Computed values

cubic Y-Cu-In compound YCu4In (space group F-43m, No. 216) by r²SCAN => onset of interband transitions 0.69 eV, plasmonic FOM (−Re ε/Im ε) at 633 nm 0.48, fraction of incident sunlight absorbed by an opaque specimen 33 %, VLT (10 nm film) 14 %, mean imaginary part of the interband dielectric function from 800 to 2500 nm 38